VASP (PBEsol with hybrid band edges) run on WS₂ doped to 10^20.52 cm⁻³ with niobium, grown at 1075 °C in 10^−1 bar of hydrogen with the anion chemical potential a fraction 0.8 of the way from the anion-poor to the anion-rich limit, and subsequently annealed at 1050 °C (remark: hydrogen from H2 or its compound with the anion, whichever gives it the lower chemical potential) finished: log10 of the holes per cm³ = 20.52, acceptor level = 0.186 eV, log10 of the solubility per cm³ = 20.48, supersaturation = 0.0250 eV
Our DFT code (r²SCAN) run on 4H-SiC crystal grown in hydrogen (10^−1 bar, 1700 °C, anion share 1) with Al incorporated at 10^20.25 cm⁻³ and then heat-treated at 1200 °C (remark: hydrogen from H2 or its compound with the anion, whichever gives it the lower chemical potential) finished: log10 of the holes per cm³ = 19.90, acceptor level = 0.160 eV, log10 of the compensating charge per cm³ = 15.83, supersaturation = 0.0660 eV
VASP (PBEsol) run on silicon with gallium and phosphorus concentrations of 10^19.65 and 10^16 cm⁻³ respectively, grown at 1200 °C under a hydrogen partial pressure of 10^−4 bar and post-annealed at 600 °C finished: log10 of the holes per cm³ = 19.65, acceptor level = 0.0362 eV, log10 of the solubility per cm³ = 20.35, supersaturation = -0.258 eV
Our DFT code (r²SCAN) run on ZnTe (Na doping 10^15.4/cm³, Cl doping 10^16/cm³, growth temp. 475°C, anion share 0.45) finished: log10 of the holes per cm³ = 16.45, acceptor level = 0.0447 eV, log10 of the compensating charge per cm³ = 15.87, supersaturation = 0.317 eV
VASP (PBEsol with hybrid band edges) run on BAs doped to 10^20.35 cm⁻³ with beryllium, grown at 900 °C in 10^−1 bar of hydrogen with the anion chemical potential a fraction 0.5 of the way from the anion-poor to the anion-rich limit, and subsequently annealed at 700 °C finished: log10 of the holes per cm³ = 20.35, log10 of the solubility per cm³ = 19.22, supersaturation = 0.579 eV
VASP (PBEsol) run on germanium (dopant: gallium, concentration: 10^20.7 atoms/cm³, growth temperature: 700 °C) finished: log10 of the holes per cm³ = 20.70, acceptor level = 0.00790 eV
Our DFT code (r²SCAN) run on SnSe doped to 10^20 cm⁻³ with sodium, grown at 700 °C in 10^−2.5 bar of hydrogen with the anion chemical potential a fraction 1 of the way from the anion-poor to the anion-rich limit, and subsequently annealed at 275 °C finished: log10 of the holes per cm³ = 20.44, acceptor level = 0.00104 eV, log10 of the compensating charge per cm³ = 16.09, supersaturation = -0.222 eV